Simulation summary

amorphous Nd0.5Zn0.5O0.91N0.23 on monolayer WSe2 | r²SCAN with hybrid band edges (remark: a learned potential made the glass; this method failed its lab check; 4f levels left out) | conduction band offset Ec(insulator) − Ec(semiconductor) 1.519 eV | valence band offset Ev(semiconductor) − Ev(insulator) -0.146 eV
BaBiMgF7 in #14 | r2SCAN | number of electrons in occupied 2p states per F atom 5.7 | DOS-weighted average of E − E_VBM over occupied F 2p states -2.30 eV
MgIn2N2 in #166 | r2SCAN | volume 14.6 Å^3/atom
Ba3Ag3Ga in C2/m | r2SCAN | D(EF) 0.66 per eV per atom
Mg2C3 (dimagnesium tricarbide) in #12, electrons | HSE06 with spin–orbit coupling | peak relaxation-time-normalized power factor at 300 K with S at least 100 μV K⁻¹ in absolute value 10 ×10¹⁰ W/(m K² s)
MgO (magnesium monoxide), migration of the gallium interstitial, charge state +1 | r2SCAN | 3D migration barrier 1.34 eV
phosphophyllite (Zn2Fe(PO4)2·4H2O), (001) surface plane, terminated by O (out of PO) over O, H, P (out of PO) and H | r²SCAN+U | sphere-integrated magnetic moment of the topmost iron atoms 3.39 μ_B
Ge2As2Se5 in #164 | r²SCAN+rVV10 | K0 41 GPa
CaY2Cu2 in #127 | r2SCAN | closest Cu–Cu contact distance 2.68 Å | distance between the nearest yttrium and copper atoms 2.94 Å | distance between the nearest calcium and copper atoms 3.17 Å
BaNb7O9 in #123, silver atom occupying a niobium lattice site (Ag_Nb) (site 3 of 3), 14.3% Ag | optB88-vdW | density of states within about 0.4 eV of the Fermi energy 0.306 states/eV per atom
SiO2 (001) [I-42d] covered by Hf2N2S (01-11) | r²SCAN+rVV10 | shortest nearest-neighbour distance across the interface 1.69 Å | interface dipole (ID) -2.31 eV
AcSnH in #63 | r2SCAN | mean atoms-in-molecules (AIM) charge on Ac 1.72 e | mean atoms-in-molecules (AIM) charge on Sn -1.01 e | mean atoms-in-molecules (AIM) charge on H -0.72 e